According to DFT (r2SCAN), cubic Pb3ZnO4 in P-43n, no. 218 has a volume of the unit cell of 269.8 Å³, a number of atoms in the cell of 16 and a volume per atom of 16.86 Å³.
At the mBEEF level, trigonal Ti4V2C3 in P31m, no. 157 shows a unit cell volume (9 atoms) of 109.0 Å³ and a volume per atom of 12.11 Å³.
At the DFT (PBE) level, Ba2HfPbO6 in P4/mmm shows a unit cell volume of 155.5 Å³ and a number of formula units Z of 1.
According to r2SCAN+rVV10, monoclinic AgAsS2 in C2/c, no. 15 has a conventional cell volume (Z = 4) of 321.0 Å³ and a volume per atom of 20.06 Å³.
At the r2SCAN+U level, trevorite (nickel ferrite) shows a unit cell volume of 603.7 Å³, a number of formula units Z of 8 and a volume per atom of 10.78 Å³.
According to DFT (PBEsol), Ni2CuSn in Fm-3m has a volume of the unit cell of 205.1 Å³ and a number of formula units Z of 4.
At the DFT (PBEsol) level, orthorhombic scandium monotelluride in Cmcm, no. 63 shows a volume of the conventional unit cell of 390.6 Å³ and a number of formula units Z of 8.
According to r2SCAN+rVV10, rhombohedral Rb4MgCl6 in R-3c, no. 167 has a unit cell volume (hexagonal axes) of 1993 Å³ and a number of formula units Z of 6.
At the r2SCAN+D4 level, B2AsN in P-4m2 shows a unit-cell volume of 37.95 Å³ and a number of formula units Z of 1.
At the DFT (r2SCAN) level, NbCrNi in Amm2 shows a volume of the conventional unit cell of 326.4 Å³ and a number of formula units Z of 8.
At the DFT (PBEsol) level, trigonal CdMg2N2 in P-3m1, no. 164 shows a unit-cell volume (Z = 1) of 63.02 Å³ and a volume per atom of 12.60 Å³.
At the vdW-DF3-opt2 level, orthorhombic BaSrZn3O5 in Amm2, no. 38 shows a conventional cell volume of 296.8 Å³ and a number of atoms in the cell of 20.
According to r2SCAN+rVV10, triclinic Cu5Ti2I13 in P1, no. 1 has a unit cell volume (Z = 1) of 618.2 Å³.
At the DFT (PBE) level, Zr3Pd4Bi4 in P-43m shows a volume of the unit cell (Z = 1) of 273.1 Å³.
According to hybrid DFT (HSE06), tetragonal CaZn3Al4 in P4/mmm, no. 123 has a unit cell volume of 151.6 Å³, a number of atoms in the cell of 8 and a volume per atom of 18.96 Å³.
At the PET-OMat-S (machine-learned potential) level, La4AgS7 in C2/m shows a cell volume (Z = 2) of 609.1 Å³.
According to r2SCAN+SOC, orthorhombic InAl2P2As in Imm2, no. 44 has a cell volume V of 275.0 Å³, a number of formula units Z of 2 and a volume per atom of 22.91 Å³.
At the SevenNet-0+D3(BJ) (machine-learned potential) level, rhombohedral Mg2ZrTiO6 in R3, no. 146 shows a unit cell volume (hexagonal axes, 30 atoms) of 329.5 Å³.
According to BEEF-vdW, tetragonal Sc2RuPd in P4/mmm, no. 123 has a cell volume of 69.72 Å³, a number of formula units Z of 1 and a volume per atom of 17.43 Å³.
At the hybrid DFT (HSE06) level, hexagonal SrCuSn in P6_3/mmc, no. 194 shows a cell volume V of 166.3 Å³, a number of atoms in the cell of 6 and a volume per atom of 27.72 Å³.
According to DFT-LDA, rhombohedral KSnAs in R3m, no. 160 has a unit cell volume (hexagonal axes) of 266.2 Å³ and a number of atoms in the cell of 9.
According to PET-OMat-S (machine-learned potential), rhombohedral In3GaPAs3 in R3m, no. 160 has a unit cell volume (hexagonal axes) of 658.5 Å³ and a number of formula units Z of 3.
At the PET-MAD-S 1.6 (machine-learned potential) level, tetragonal Ta6PdRhPt4 in I4/mmm, no. 139 shows a unit-cell volume (24 atoms) of 384.8 Å³.
According to DFT (r2SCAN), La6TiNbBi10 in P-31m has a volume of the conventional unit cell of 540.7 Å³, a number of formula units Z of 1 and a volume per atom of 30.04 Å³.